Simulation summary

1. sodium silver indium sulfide NaAgIn2S4 (C2, No. 5): PBEsol unit-cell volume 401.3 Å³, number of atoms in the cell 16
2. CuReO4 (copper(I) perrhenate) (I41/a, No. 88): r2SCAN+U+rVV10 unit-cell volume 309.6 Å³, number of atoms in the cell 24